Calculated properties

Ba$_{2}$Mg$_{3}$Ge (No. 166) by DFT (r2SCAN) → unit cell volume (hexagonal axes, Z = 3) 541.2 Å³